- C10H12N2O8S2 (P-1), at 0.5 gigapascals: r2SCAN+D3(BJ) lattice parameter a 6.731 angstrom, b-axis lattice constant 6.833 angstrom, lattice parameter c 7.836 angstrom, mass density 1.747 g/cm³, ⟨d_NN⟩ 1.184 angstrom, d_min(H–first shell) 1.038 angstrom
- Ge5SbTe7 (Cm): r2SCAN+rVV10 n(Ge 4s) per atom summed over filled states 1.8, occupied Ge 4s band centre relative to E_F -7.42 eV, n(Ge 4p) per atom summed over filled states 2.3, n(Sb 5s) per atom summed over filled states 1.9, occupied Sb 5s band centre relative to E_F -9.06 eV, n(Sb 5p) per atom summed over filled states 2.8
- Sc3AlSi2 (Immm): r²SCAN lattice parameter a 3.871 angstrom, b-axis lattice constant 4.072 angstrom, lattice parameter c 14.29 angstrom, mass density 3.215 g/cm³, ⟨d_NN⟩ 2.738 angstrom, d_min(Sc–first shell) 2.759 angstrom
- Pr(HF)(BF4)2F (P21/m): HSE (remark: 4f levels left out) computed bandgap energy 9.98 eV
- Y6Zn23 (Fm-3m): r²SCAN (remark: without LO-TO splitting) ω_max(Γ) 229 cm-1
- YCu4Co3O12 (Im-3): r2SCAN+U shifted to the HSE06 gap direct absorption coefficient at 589 nm 0.00 per μm, η_max of an ideal 0.5 μm thick solar cell (direct transitions only) 16.5 %
- BaSrB2O5 (P21/c): r²SCAN hole mass 16° off the ab-plane normal 8.3 mₑ, effective hole mass parallel to b 9.9 mₑ, hole effective mass at 16 degrees from the crystallographic a direction 22 mₑ
- C16H18FNO2 (C2): HSE computed min. direct gap 5.11 eV, computed energy gap including spin-orbit interaction 5.06 eV
- Nb4AuC3 (P63/mmc): r²SCAN interband imaginary permittivity ε″ at 3 eV 14, interband imaginary permittivity ε″ at 5 eV 9.3
- CeRuSn (C2/m): r²SCAN n(Ce 5d) per atom summed over filled states 2.4, occupied Ce 5d band centre relative to E_F -2.83 eV, n(Ce 4f) per atom summed over filled states 1.1, occupied Ce 4f band centre relative to E_F -1.54 eV, n(Ru 4d) per atom summed over filled states 7.3, occupied Ru 4d band centre relative to E_F -2.81 eV
- θ-CuAl2(211): r²SCAN work function φ 4.19 eV
- Zr2Ni2Bi (P4/mbm): r²SCAN Fermi-level DOS including spin-orbit effects 0.40 per eV per atom